Simulation summary

compound	space group	case	method	remark	formation energy with Fermi level in mid gap [eV]
orthorhombic LaInO<sub>3</sub>	-	Co<sub>In</sub>, in the growth that favours it most	r2SCAN with HSE06 band edges	-	0.75
scheelite-type LuVO4	I41/a	Lu vacancy, in the growth that favours it most	r2SCAN with HSE06 band edges	further charges may be stable	3.53
Ga<sub>4</sub>AsP<sub>3</sub>	P-43m	Eu<sub>Ga</sub>, in the growth that favours it most	r2SCAN with HSE06 band edges	-	2.81
TmOI	P4/nmm	H<sub>i</sub>, in the growth that favours it most	r2SCAN+rVV10 with HSE06 band edges	-	2.58
Zn<sub>4</sub>SeS<sub>3</sub>	P-43m	V<sub>S</sub>, in the growth that favours it most	r2SCAN with HSE06 band edges	-	1.98
monoclinic GeP	-	S<sub>P</sub>, site 4i at 0.04 0 0.33, in the growth that favours it most	r2SCAN+rVV10 with HSE06 band edges	further charges may be stable	0.95
Ga<sub>4</sub>AlSb<sub>5</sub>	R3m	C<sub>Sb</sub>, site 3a at 0 0 0.85, in the growth that favours it most	r2SCAN+rVV10 with HSE06 band edges	-	2.14
CaSb10O10S6	C2/c	S vacancy, site 8f at 0.2 0.48 0.97, in the growth that favours it most	r2SCAN with HSE06 band edges	further charges may be stable; The perfect crystal gains by a distortion that a defect or a carrier set off in another calculation, so it is probably unstable at 0 K, and these numbers are for the undistorted form	0.81
spurrite Ca<sub>5</sub>Si<sub>2</sub>O<sub>8</sub>(CO<sub>3</sub>)	-	H<sub>i</sub>, in the growth that favours it most	r2SCAN with HSE06 band edges	further charges may be stable	1.24
Cu<sub>2</sub>MgSiSe<sub>3</sub>S	Cm	Zn<sub>Cu</sub>, in the growth that favours it most	r2SCAN with HSE06 band edges	further charges may be stable	0.85
Ba2MgBiSb	Cmc21	C on Sb's site, in the growth that favours it most	r2SCAN+rVV10 with HSE06 band edges	-	3.57
Ho2Si4CN6	P21/c	P on Si's site, site 4e at 0.5 0.52 0.25, in the growth that favours it most	r2SCAN with HSE06 band edges	further charges may be stable	0.93
LaBi<sub>3</sub>Te<sub>6</sub>	P2<sub>1</sub>/m	H<sub>i</sub>, in the growth that favours it most	r2SCAN+rVV10 with HSE06 band edges	-	1.65
lapieite (CuNiSbS<sub>3</sub>)	-	Sn<sub>Sb</sub>, in the growth that favours it most	r2SCAN with HSE06 band edges	-	0.56
Bi<sub>7</sub>Nb<sub>3</sub>O<sub>18</sub>	P1	N<sub>O</sub>, site 1a at 0.24 0.07 0.16, in the growth that favours it most	r2SCAN with HSE06 band edges	-	2.94
SrMgZnF<sub>6</sub>	P-31c	V<sub>F</sub>, in the growth that favours it most	r2SCAN with HSE06 band edges	further charges may be stable	0.54
Cu<sub>2</sub>ZnSiTe<sub>2</sub>S<sub>2</sub>	C2	V<sub>Te</sub>, in the growth that favours it most	r2SCAN with HSE06 band edges	-	2.17
LaBi<sub>3</sub>Se<sub>6</sub>	P2<sub>1</sub>/m	Bi<sub>Se</sub>, site 2e at 0.57 0.25 0.4, in the growth that favours it most	r2SCAN+rVV10 with HSE06 band edges	further charges may be stable	0.88
Li<sub>3</sub>NbO<sub>4</sub>	I-43m	V<sub>Li</sub>, in the growth that favours it most	r2SCAN with HSE06 band edges	-	0.58
Ba<sub>3</sub>Zr<sub>2</sub>O<sub>7</sub>	I4/mmm	V<sub>Ba</sub>, site 4e at 0 0 0.19, in the growth that favours it most	r2SCAN with HSE06 band edges	-	0.96
sinoite (Si<sub>2</sub>ON<sub>2</sub>)	-	B<sub>Si</sub>, in the growth that favours it most	r2SCAN with HSE06 band edges	further charges may be stable	1.54
Sr<sub>6</sub>Pd<sub>5</sub>O<sub>15</sub>	C2	V<sub>O</sub>, site 4c at 0.14 0.85 0.85, in equilibrium with the phases into which the crystal would decompose	r2SCAN with HSE06 band edges	-	0.54
cubic Sc2O3	Ia-3	Sc vacancy, site 8a at 0 0 0, in the growth that favours it most	r2SCAN with HSE06 band edges	-	2.12
Ti<sub>3</sub>Sn<sub>7</sub>O<sub>20</sub>	Cmmm	F<sub>O</sub>, site 8o at 0.2 0 0.3, in the growth that favours it most	r2SCAN with HSE06 band edges	further charges may be stable	-0.71
ZrO2	Pca21	Er on Zr's site, in the growth that favours it most	r2SCAN with HSE06 band edges	-	-0.18
Ba5Si2N6	P212121	Ba vacancy, site 4a at 0.17 0.74 0.23, in equilibrium with the phases into which the crystal would decompose	r2SCAN with HSE06 band edges	-	2.19
Ba<sub>2</sub>OSe	Pmn2<sub>1</sub>	N<sub>Se</sub>, in the growth that favours it most	r2SCAN+rVV10 with HSE06 band edges	-	1.08
Ca2Al2Sn2O9	Pbcn	F on O's site, site 4c at 0 0.47 0.25, in the growth that favours it most	r2SCAN with HSE06 band edges	further charges may be stable	-0.01
Al<sub>4</sub>SiC<sub>4</sub>	P6<sub>3</sub>mc	V<sub>Al</sub>, site 2b at 1/3 2/3 0.3, in the growth that favours it most	r2SCAN with HSE06 band edges	further charges may be stable	2.91
tetragonal SrTiO<sub>3</sub>	I4/mcm	La<sub>Sr</sub>, in the growth that favours it most	r2SCAN with HSE06 band edges	further charges may be stable; By its imaginary polar vibration the perfect crystal would distort at 0 K, and these numbers are for the undistorted form	-1.56
Y<sub>6</sub>WO<sub>12</sub>	R-3	V<sub>Y</sub>, in the growth that favours it most	r2SCAN with HSE06 band edges	-	3.61
Mg<sub>2</sub>In<sub>2</sub>Se<sub>5</sub>	P-3m1	Se<sub>In</sub>, in the growth that favours it most	r2SCAN+rVV10 with HSE06 band edges	-	1.47